First-principles data

crystal & theory & result \\
\hline
Fm$\bar{3}$m Au(111) on top of P4/nmm Ba$_2$OTe(001) & r2SCAN+rVV10 & minimum interfacial distance 2.90 Å; interface dipole potential 2.22 eV \\
Cmcm YSi(111) on Pca21 Bi2MoO6(110) & r2SCAN+rVV10 & minimum interfacial distance 1.70 Å; interface dipole potential -0.56 eV \\
Pnma IrSi(011) on top of Pmn2$_1$ Ag$_3$PSe$_4$(110) & r2SCAN+rVV10 & minimum interfacial distance 2.33 Å; interface dipole potential -0.149 eV \\
Cmmm Ta$_5$B$_6$(010) on top of P6$_3$/mmc Hf$_2$S(10$\bar{1}$2) & r2SCAN+rVV10 & minimum interfacial distance 2.27 Å \\
Im$\bar{3}$m W(100) on top of Ia$\bar{3}$ In$_2$O$_3$(100) & r2SCAN+rVV10 & minimum interfacial distance 1.93 Å \\
P4/mmm MnPd(001) on top of Pnma Sb$_2$Se$_3$(101), coincidence cell 2 & r2SCAN+rVV10 & minimum interfacial distance 2.43 Å; interface dipole potential -0.753 eV \\
Pm$\bar{3}$m TiRu(100) on top of Cmcm CaSO$_4$(010) & r2SCAN+rVV10 & minimum interfacial distance 2.12 Å; interface dipole potential 1.94 eV \\
I$\bar{4}$2d ZnGeP$_2$(100) on top of I$\bar{4}$2d ZnSiAs$_2$(100), coincidence cell 3 & r2SCAN+rVV10 & minimum distance across the interface 2.28 Å \\
R$\bar{3}$m Bi(0001) on top of R$\bar{3}$ In$_6$WO$_{12}$(0001) & r2SCAN+rVV10 & minimum interfacial distance 2.40 Å; interface dipole potential -0.35 eV \\
P6$_3$/mmc AuSn(10$\bar{1}$0) on top of I4$_1$md TaAs(001) & r2SCAN+rVV10 & minimum interfacial distance 2.73 Å \\
R3c BiAlO$_3$(11$\bar{2}$0) on top of P2/c YTaO$_4$(001) & r2SCAN+rVV10 & minimum interfacial distance 1.86 Å \\
Fm-3m Ni(111) on Fm-3m NiO(100) & r2SCAN+rVV10 & minimum interfacial distance 2.06 Å; interface dipole potential 1.10 eV \\
Im$\bar{3}$m Li(100) on top of Fm$\bar{3}$m Na$_2$Se(111) & r2SCAN+rVV10 & minimum interfacial distance 2.52 Å; interface dipole potential 1.42 eV \\
C2/m NbSb$_2$(20$\bar{1}$) on top of P6$_3$/mmc MoSe$_2$(0001) & r2SCAN+rVV10 & minimum interfacial distance 3.43 Å; interface dipole potential 0.02 eV \\
P63/mmc Ti3AlC2(0001) on Fm-3m MgO(100) & r2SCAN+rVV10 & minimum interfacial distance 2.10 Å; interface dipole potential 3.04 eV \\
P3$_2$21 SiO$_2$(01$\bar{1}$1) on top of R$\bar{3}$m NaHF$_2$(01$\bar{1}$2) & r2SCAN+rVV10 & minimum interfacial distance 1.05 Å \\
Pm$\bar{3}$m Ti$_3$AlN(100) on top of P6$_3$/mmc BN(0001), coincidence cell 2 & r2SCAN+rVV10 & minimum interfacial distance 2.37 Å; interface dipole potential 0.606 eV \\
Pn$\bar{3}$m Cu$_2$O(110) on top of R3m GeTe(11$\bar{2}$0) & r2SCAN+rVV10 & minimum interfacial distance 2.37 Å \\
P4$_1$32 Mo$_3$Al$_2$C(100) on top of C2/m TaAs$_2$(20$\bar{1}$) & r2SCAN+rVV10 & minimum interfacial distance 2.05 Å; contact potential difference V$_{CPD}$ -0.84 eV \\
R$\bar{3}$m PdCoO$_2$(01$\bar{1}$2) on top of C2/m Ga$_2$O$_3$(100) & r2SCAN+rVV10 & minimum interfacial distance 1.90 Å; interface dipole potential 0.43 eV \\
Fm$\bar{3}$m LaMg$_3$(111) on top of R$\bar{3}$m Tl$_2$O(0001) & r2SCAN+rVV10 & minimum interfacial distance 3.16 Å; interface dipole potential -1.46 eV \\
Fm$\bar{3}$m Th(100) on top of Fm$\bar{3}$m SrO(100) & r2SCAN+rVV10 & minimum interfacial distance 2.58 Å; interface dipole potential 3.11 eV \\
P6$_3$22 SrTa$_4$O$_{11}$(11$\bar{2}$0) on top of P6$_3$/mmc MoTe$_2$(0001) & r2SCAN+rVV10 & minimum interfacial distance 2.96 Å \\
Fm$\bar{3}$m Al(110) on top of F$\bar{4}$3m CuI(110) & r2SCAN+rVV10 & minimum interfacial distance 2.39 Å; interface dipole potential -0.537 eV \\